Simulation summary

monoclinic Ge7Se6Te (C2/m), P = 3 GPa / DFT-LDA / calculated electronic band gap: 0.0 eV